Calculated properties

DFT (PBEsol) predicts that Rh2MnIn (P4/mmm) (moments aligned ↑↑↓) has a net moment of 0.38 μB per atom.
r²SCAN+rVV10 gives Cs2NaNbI6 (Fm-3m) a net moment of 0.00 μB per atom.
r2SCAN meta-GGA gives MnFe4Ir15 (P4/mmm) a net moment of 0.00 μB per atom.
r²SCAN+U gives Y2FeCrO6 (P21/c) a net moment of 0.00 μB per atom.
r2SCAN meta-GGA gives MnNi3Al4 (P4/mmm) (remark: the magnetic order is undecided) a net moment of 0.00 μB per atom.
r2SCAN meta-GGA gives Co3B2 (Pnma) (remark: the magnetic order is undecided) a net moment of 0.00 μB per atom.
r2SCAN meta-GGA predicts that CoNiSi4 (R-3m) has a net moment of 0.00 μB per atom.
DFT-LDA predicts that TiVS2Se2 (P-3m1) has a net moment of 0.00 μB per atom.